Within r2SCAN, La2ScSbO7 (No. 74) is found to have an average La Bader charge of 2.16 e, an average Sc Bader charge of 2.14 e, an average Sb Bader charge of 3.06 e and an average O Bader charge of -1.36 e. YCm5N6 (No. 12) was studied in r2SCAN, where its average Y Bader charge equals 1.96 e, its Bader partial charge averaged over Cm sites equals 1.74 e and its average N Bader charge equals -1.78 e.